DFT-r2SCAN run on Al₃AgSr in Cmcm, orthorhombic finished: bulk modulus B = 64 GPa
r²SCAN+rVV10 with HSE06 band edges run on orthorhombic AgCsCl₂, S_Cl center, site 4c at 0 0.72 0.25 (remark: further charges may be stable) finished: number of unpaired electrons per defect of charge 0 = 1, number of unpaired electrons per defect of charge -1 = 0.00
DFT-PBEsol run on alpha-elemental magnesium, +1% biaxial strain in the (0001) plane (remark: doubtful: the k-mesh, or the interpolation on it, may be too coarse) finished: minimum optical phonon frequency ω_min at the Γ point (imaginary modes negative) = 129.5 cm⁻¹
DFT-r2SCAN run on π-ytterbium orthoborate finished: volumetric mass density = 7.32 g cm⁻³, decomposition energy ΔEd (compound minus competing phases) = -58 meV per atom, cohesive energy of the solid = 6.50 eV/atom